| Formula | Symmetry | System | Theory | Remark | Result | experiment |
|---|---|---|---|---|---|---|
| Tl₆Se₂IBr₂ | C2/m, No. 12 | - | r²SCAN+rVV10 | - | energy above the hull (EAH) 108 meV/atom; energy of cohesion 2.74 eV atom⁻¹; DOS(E_F) 0.41 per eV per atom; bare electronic specific heat coefficient γ 10.6 mJ/(mol K²); density ρ 7.53 g cm⁻³; formation energy per atom including spin-orbit coupling -0.494 eV atom⁻¹ | - |
| Nb3Fe8Ga | P3m1 | - | r2SCAN | - | energy above the hull (EAH) 77 meV/atom; energy of cohesion 4.99 eV atom⁻¹; DOS(E_F) 0.76 per eV per atom; bare electronic specific heat coefficient γ 21.6 mJ/(mol K²); density ρ 8.22 g cm⁻³ | - |
| SrPd₅Bi₂ | Immm, No. 71 | - | r2SCAN | - | energy above the hull (EAH) 70 meV/atom; energy of cohesion 3.75 eV atom⁻¹; DOS(E_F) 0.47 per eV per atom; bare electronic specific heat coefficient γ 8.80 mJ/(mol K²); density ρ 10.06 g cm⁻³; formation energy per atom including spin-orbit coupling -0.357 eV atom⁻¹ | - |
| raspite-type PWO (PbWO4) | - | - | r2SCAN | - | C_V,m at 50 K 34.2 J/(mol K); C_V,m at 100 K 61.8 J/(mol K); C_V,m at 200 K 96.6 J/(mol K); C_V,m at 298 K 115.8 J/(mol K); C_V,m at 600 K 138.6 J/(mol K); C_V,m at 1000 K 145.2 J/(mol K) | PbWO4 (I41/a): heat capacity = 119.64 J/(mol K) (298 K) |
| W₂Cu | Fmmm, No. 69 | - | PBEsol | - | lowest optical phonon frequency at Γ (imaginary shown as negative) 76.89 cm-1; average linear CTE at 300 K 7.349 10⁻⁶/K; heat-capacity-weighted average of the mode Grüneisen parameters at 300 K 2.033; heat capacity at constant pressure (300 K) 73.65 J/(mol K); entropy at 298.15 K 105.72 J/(mol K) | - |
| CaNiRuGe₂ | I-4m2, No. 119 | - | r²SCAN, harmonic, at constant volume | - | constant-volume heat capacity at 298 K (r2SCAN, harmonic approximation) 116.0 J/(mol K) | - |
| In₂TeCl | Pmmn, No. 59 | - | r²SCAN+rVV10 | - | energy above the hull (EAH) 99 meV/atom; energy of cohesion 2.90 eV atom⁻¹; DOS(E_F) 0.23 per eV per atom; bare electronic specific heat coefficient γ 2.16 mJ/(mol K²); density ρ 5.42 g cm⁻³; formation energy per atom including spin-orbit coupling -0.619 eV atom⁻¹ | - |
| MoFe₂Rh | I4/mmm, No. 139 | - | PBEsol+DMFT | - | electronic specific heat coefficient 19.840 mJ/(mol K²) | - |
| CrAg₈ | I4/mmm, No. 139 | - | r2SCAN | - | energy above the hull (EAH) 74 meV/atom; energy of cohesion 2.86 eV atom⁻¹; DOS(E_F) 0.26 per eV per atom; bare electronic specific heat coefficient γ 5.58 mJ/(mol K²); density ρ 9.80 g cm⁻³ | - |
| Y₂NiMg | P4/mmm, No. 123 | - | PBEsol+DMFT | - | electronic specific heat coefficient 7.344 mJ/(mol K²) | - |
| L12 TiPt₃ | Pm-3m, No. 221 | - | PBEsol+DMFT | - | electronic specific heat coefficient 3.104 mJ/(mol K²) | - |
| Ba2RuZnO6 | Fm-3m | +2% uniaxial strain along [111] | PBEsol+DMFT | not the ground state | electronic specific heat coefficient 48.79 mJ/(mol K²) | - |
| TlAc₃Se₂ | Immm, No. 71 | - | r²SCAN+rVV10 | - | energy above the hull (EAH) 17 meV/atom; energy of cohesion 4.83 eV atom⁻¹; DOS(E_F) 0.27 per eV per atom; bare electronic specific heat coefficient γ 3.84 mJ/(mol K²); density ρ 8.48 g cm⁻³; formation energy per atom including spin-orbit coupling -1.646 eV atom⁻¹ | - |
| (11-20)-oriented MgVN₂ surface | R-3m, No. 166 | film 7.2 angstroms in thickness | PBEsol+DMFT | - | electronic specific heat coefficient 9.900 mJ/(mol K²) | - |
| IrAgZn₆ | Pmm2, No. 25 | - | r2SCAN | - | energy above the hull (EAH) 49 meV/atom; energy of cohesion 2.49 eV atom⁻¹; DOS(E_F) 0.28 per eV per atom; bare electronic specific heat coefficient γ 5.28 mJ/(mol K²); density ρ 10.15 g cm⁻³; formation energy per atom including spin-orbit coupling -0.136 eV atom⁻¹ | - |
| Sr3Ca7Ag4 | C2/m | - | r2SCAN | - | energy above the hull (EAH) 51 meV/atom; energy of cohesion 2.39 eV atom⁻¹; DOS(E_F) 0.83 per eV per atom; bare electronic specific heat coefficient γ 27.3 mJ/(mol K²); density ρ 3.27 g cm⁻³ | - |